DFT results

When NdO6SbTi (P-1) is calculated with HSEsol, the average volume per atom is 12.9 Å³/atom. When NiSi4Ti (C2/m) is calculated with PET-OMat-S (machine-learned potential), the average volume per atom is 14.8 Å³/atom. We ran HSE06+D3(BJ) on Ge3S8Sn (C2/m) and found that its average volume per atom is 19.5 Å³/atom. We ran r²SCAN on MgSSe2Zn2 (P3m1) and found that its average volume per atom is 18.5 Å³/atom. We ran r2SCAN+U on Cu3InKNi3O28P8 (P2) and found that its average volume per atom is 11.1 Å³/atom. We ran r2SCAN+D3(BJ)-ATM on Al2CuPt3 (P3m1) (+3.6% biaxial strain in the (0001) plane) and found that its average volume per atom is 15.2 Å³/atom. We ran r²SCAN on CNTi2 (P-3m1) and found that its average volume per atom is 9.8 Å³/atom. We ran r²SCAN on RhY4Zn3 (P4/mmm) and found that its average volume per atom is 21.9 Å³/atom.